crystal & method & remark & effective work function (EWF) [eV] & vacuum WF of the gate electrode with the dielectric removed [eV] \\
\hline
La₃Au/a-SiO₂ gate stack & r2SCAN & a learned potential made the glass & 3.15 & 2.65 \\